Q: What does HSE12 give for PtPdSi2 (P4/mmm) (remark: doubtful: it includes the strain energy of another functional's geometry)?
A: The energy per atom referenced to the Fm-3m structure is 32.72 meV atom⁻¹.